Calculated properties

According to AM05, Rb2SiH5F [I4mm] has a unit-cell volume (Z = 2) of 276.9 Å³. At the r2SCAN+rVV10 level, C24H28N2O4 [C2/c] shows a unit-cell volume (232 atoms) of 2069 Å³.